HfZrSnC in #164 by PBEsol -> lowest Γ-point phonon frequency excluding acoustic modes (imaginary reported as negative) 61.78 cm^-1, e-ph resistivity at 300 K (I ∥ c) 30.00 μΩ-cm
Ag5Au3 in #10 by HSE06 -> DOS within ~0.2 eV of E_F 0.213 states/eV per atom